Calculated properties

At the r2SCAN level, monoclinic Bi3O4F [P2/c] shows a c_v at 298 K of 0.240 J/(g K).
At the r²SCAN+rVV10 level, amorphous (ZrO2)0.81(TiO2)0.19 (remark: a learned potential made the glass; this method failed its lab check; its conductivities tend to be low) shows an Allen–Feldman κ at 600 K of 1.25 W/(m·K).
According to r2SCAN, a Nb_{Sc} center in amorphous O60Sc40 (avg. over sites) (remark: the same calculation in HSE06 failed its lab check; a learned potential made the glass) has a (+1/+2) level relative to the valence band maximum of 2.91 eV, a (0/+1) level relative to the valence band maximum of 3.43 eV and a (-1/0) level relative to the valence band maximum of 3.82 eV.
According to PBEsol, Sr4IrO6 [R-3c] has a largest on-site spin moment of 0.435 μB.
According to r²SCAN+rVV10, Hf3Se2 [I4/mmm] has an atomic volume of 21 Å³/atom.
According to r²SCAN+rVV10, Zr2Te3 [C2/m] has an elastic stiffness C11 of 107 GPa, an elastic stiffness C12 of 25.3 GPa, an elastic stiffness C13 of 40.6 GPa, an elastic stiffness C22 of 102 GPa, an elastic stiffness C23 of 37.1 GPa and an elastic stiffness C33 of 86.0 GPa.
According to LDA, monoclinic Sr2La2O2S3 [C2/m] has an atomic volume of 24 Å³/atom.
At the r²SCAN with HSE06 band edges level, TiPt3 on AlN(10-10) (remark: this method failed its lab check) shows an E_c − E_F at the interface of 2.99 eV and an E_F − E_v at the interface of 2.62 eV.
At the r²SCAN+rVV10 level, the (010) facet of monoclinic MgBeCd2Te4 [Cm] (d_slab = 11.0 Å) shows a surface energy per unit area of 0.4 J/m^2.
According to r2SCAN, TiNbGe2Sb2 [P4mm] has a bulk modulus B of 119 GPa.
According to r2SCAN, defect chalcopyrite mercury thiogallate (remark: without LO-TO splitting) has a top zone-centre optical mode of 363 cm⁻¹.
At the r²SCAN+rVV10 level, palladium(001) on a SrVO3(110) (cubic perovskite structure) substrate shows a work of separation of 1.37 J/m^2, a work of adhesion (capped at twice the metal surface energy) of 1.37 J/m^2, a wetting angle of 110 ° and a film–substrate separation of 1.64 angstrom.
At the r2SCAN level, Ca3AlN3 [P21/c] shows a highest polar LO phonon frequency of 742 cm⁻¹.
According to r2SCAN, monoclinic SnSe2O6 [P2_1/c] has a mean high-frequency relative permittivity of 3.349 and a n_∞ (orientational average) of 1.830.
According to r2SCAN, the Mössbauer hyperfine parameters of 121Sb in monoclinic Ba3MnSb2O9 [C2/c] has a Sb isomer shift relative to InSb of 7.29 mm/s, a Sb quadrupole coupling constant of -0.91 mm/s, an electric field gradient (EFG) V_zz at antimony nuclei of 2.08 ×10²¹ V/m² and a Sb quadrupolar asymmetry parameter η_Q of 0.44.
According to r2SCAN, orthorhombic SrSn [Cmcm] has an elastic stiffness C44 of 21.1 GPa, an elastic stiffness C55 of 34.4 GPa and an elastic stiffness C66 of 17.0 GPa.